First-principles data

When RhPtAl2 (No. 65) is calculated with MACE-MPA-0 (machine-learned potential), the cell volume is 113.0 Å³, the number of formula units Z is 2 and the volume per atom is 14.13 Å³.

We ran r²SCAN-L on Nb3Zn2In (P4/mmm) and found that its unit-cell volume is 102.9 Å³, its number of atoms in the cell is 6 and its volume per atom is 17.16 Å³.

We ran r2SCAN meta-GGA on RbB3O5 (P212121) and found that its cell volume V (36 atoms) is 460.1 Å³.

When MgS (P63mc) is calculated with DFT (PBEsol), the volume of the conventional unit cell is 180.2 Å³ and the number of formula units Z is 4.